Crystal & Symmetry & Theory & Result \\
\hline
Tl$_3$InCl$_4$ & R-3m, #166 & r²SCAN+rVV10 & volume of the conventional unit cell (hexagonal axes, 24 atoms) 652.6 Å³ \\
Ca$_2$AsN & I4/mmm, #139 & r2SCAN meta-GGA & volume of the conventional unit cell 345.1 Å³; number of formula units Z 4 \\
MgAgP & P4/nmm, #129 & PET-OMat-S (machine-learned potential) & volume of the conventional unit cell (Z = 2) 107.5 Å³ \\
NaBiS$_2$ & R-3m, #166 & optB88-vdW & volume of the conventional unit cell (hexagonal axes, Z = 3) 294.5 Å³ \\